Calculated properties

Calculations on trigonal BaMg2FeH8 [P-3m1] (300 K) with r²SCAN yield a lattice thermal conductivity along the a axis of 6.3 W/(m K) and a κL along b of 6.3 W/(m K).
Calculations on monoclinic Li3Sc(BO3)2 [P21/c] with r²SCAN yield a mean phonon frequency ⟨ω⟩ for Li atoms of 394 cm-1, a mean phonon frequency ⟨ω⟩ for Sc atoms of 287 cm-1, a mean phonon frequency ⟨ω⟩ for B atoms of 898 cm-1 and a mean phonon frequency ⟨ω⟩ for O atoms of 490 cm-1.
With r2SCAN+U+rVV10 shifted to the HSE06 gap, we obtain for Fr4FeSbCl12 [P4/mmm] a n⊥c (λ = 589 nm) of 1.96 and a c-axis refractive index at 589 nm of 1.97.
With r2SCAN+rVV10, we obtain for tetragonal PtHg4Cl2 [I4/mmm] a N(EF) with SOC of 0.14 per eV per atom.
With r2SCAN+rVV10, we obtain for Fr2LiAsS4 [Cmc21] a number of electrons in occupied 4s states per As atom of 1.4, a DOS-weighted average of E − E_VBM over occupied As 4s states of -12.77 eV, a number of electrons in occupied 4p states per As atom of 2.7, a number of electrons in occupied 3p states per S atom of 4.9 and a DOS-weighted average of E − E_VBM over occupied S 3p states of -1.55 eV.
Calculations on trigonal Cs2LaLuS4 [P-3m1] with r²SCAN yield a lowest zone-centre optic mode frequency (negative when imaginary) of 35.49 cm-1, a mean clamped-ion dielectric constant of 4.571, a directionally averaged long-wavelength refractive index of 2.138 and a double refraction (ne − no) of -0.140.
Calculations on hexagonal Zr3Rh2PdAl3 [P-62m] with PBEsol yield a C33 of 158.8 GPa, a C44 of 84.60 GPa, a ν_VRH of 0.357, a longitudinal wave velocity of the polycrystalline aggregate of 5.524 km/s, a transverse elastic wave velocity in the polycrystal of 2.605 km/s and a Debye characteristic temperature from elastic data of 339.5 K.
With HSE06, we obtain for hexagonal Laves phase Mn2Co3Ge [P63/mmc] an average volume per atom of 13.4 Å^3/atom.
With SevenNet-0 (machine-learned potential), we obtain for tetragonal Mg6ZnGa [I4/mmm] a lowest zone-centre optic mode frequency (negative when imaginary) of 49.98 cm-1.
Calculations on orthorhombic LaAt2Br [Cmcm] with r2SCAN+rVV10 yield an EFG tensor eigenvalue Vzz for La of -5.60 ×10²¹ V/m², a (Vxx − Vyy)/Vzz at the La site of 0.35, a size of the La NMR quadrupolar coupling CQ of 27.9 MHz, a highest zero-field quadrupole resonance frequency of the La nuclei of 5.90 MHz, an EFG tensor eigenvalue Vzz for At of 17.0 ×10²¹ V/m² and a (Vxx − Vyy)/Vzz at the At site of 0.70.
Calculations on orthorhombic Cd2AsCl [Pmma] with r2SCAN+rVV10 yield a hole effective mass along the c axis of 0.23 m0, a hole effective mass along b of 2.1 m0 and a hole effective mass along the a axis of 2.9 m0.
With r²SCAN, we obtain for monoclinic HfWSe4 [P2/m] (under biaxial strain of +2.25% in the (001) plane, other dimensions fixed) an average DOS within approximately ±0.2 eV of the Fermi level of 0.584 states/eV per atom.
Calculations on monoclinic Y2GeRuO8 [C2] with r²SCAN (remark: elastically unstable) yield a ρ_calc of 5.62 g/cm³.
With MACE-MPA-0 (machine-learned potential), we obtain for YTi2N3 [P-3m1] a lowest zone-centre optic mode frequency (negative when imaginary) of 148.4 cm-1.
Calculations on Ca4RhPd3 [P4/mmm] with r²SCAN yield a 3d-projected local density of states at the Fermi level per eV per calcium atom of 0.26, a 4d-projected local density of states at the Fermi level per eV per rhodium atom of 0.37 and a 4d-projected local density of states at the Fermi level per eV per palladium atom of 0.16.
With r²SCAN, we obtain for LuNpPO [Pmc21] a largest sphere-integrated spin magnetisation of 3.34 μ_B and an energy difference E_non-AM − EAM between the most stable non-altermagnetic and altermagnetic orders of -75 meV per magnetic atom.